Computed values

alpha-GaTe; PET-OMat-S+D3(BJ) (machine-learned potential); conventional cell volume 714.5 Å³; number of atoms in the cell 24
Mg17Ga12 [I-43m]; r2SCAN meta-GGA; unit cell volume 1117 Å³; number of formula units Z 2
AgCa2SbSe4 [Cmmm]; r2SCAN+rVV10; conventional cell volume 396.0 Å³; number of formula units Z 2
perovskite LaScO3; r2SCAN meta-GGA; cell volume (Z = 4) 266.4 Å³
Nb2V2Cr6CoNi [P2/m]; DFT (PBEsol); conventional cell volume (12 atoms) 150.3 Å³
Cd2LaAuTe4 [P2/m]; DFT (PBEsol); volume of the conventional unit cell (Z = 1) 227.5 Å³
LaAl3C3 [P63/mmc]; DFT (PBEsol); volume of the conventional unit cell 186.2 Å³; number of atoms in the cell 14; volume per atom 13.30 Å³
NiAg3 [P4/mmm]; DFT-LDA; cell volume V 58.71 Å³; number of atoms in the cell 4; volume per atom 14.68 Å³